DFT results

r2SCAN+rVV10 gives the Mössbauer hyperfine parameters of 193Ir in Y3IrI3 (yttrium iridium iodide) [P21/m] an isomeric shift of iridium referred to Ir metal of 2.51 mm/s.

r²SCAN predicts that the Mössbauer hyperfine parameters of 193Ir in YIrP (yttrium iridium phosphide) [P63/mmc] has an isomeric shift of iridium referred to Ir metal of 0.73 mm/s.

r²SCAN predicts that the 193Ir Mössbauer spectrum of Y2IrSi [Amm2] has an isomeric shift of iridium referred to Ir metal of 1.68 mm/s.

r²SCAN gives the Mössbauer hyperfine parameters of 193Ir in CaTiIrO6 (calcium titanium iridium oxide) [P-31c] an isomeric shift of iridium referred to Ir metal of 0.83 mm/s.